Simulation summary

According to r2SCAN meta-GGA, Au2AgIn [I-4m2] has a lattice constant a of 4.113 Å, a lattice constant c of 8.678 Å, a density of 13.95 g/cm³ and a mean distance to the nearest neighbour of 2.908 Å.
According to r2SCAN meta-GGA, a neutral thallium-site vacancy in Li5Tl2 [R-3m] (Tl-rich) has a unrelaxed formation energy of 1.46 eV.
At the r2SCAN+SOC level, conduction electrons in Ba(AsF6)2 [P1] shows a Seebeck coefficient at 900 K (doping 1e+18 per cm³) of -629 μV/K, a Seebeck coefficient at 900 K (doping 1e+19 per cm³) of -431 μV/K, a Seebeck coefficient at 900 K (doping 1e+20 per cm³) of -238 μV/K and a Seebeck coefficient at 900 K (doping 1e+21 per cm³) of -75 μV/K.
According to DFT (PBEsol), LiTiPtIn [F-43m] has an elastic constant C44 of 96.58 GPa, a Poisson's ratio (Hill average) of 0.295, a longitudinal speed of sound in a polycrystal of 4.771 km/s, a transverse speed of sound in a polycrystal of 2.571 km/s and an elastic Debye temperature of 342.6 K.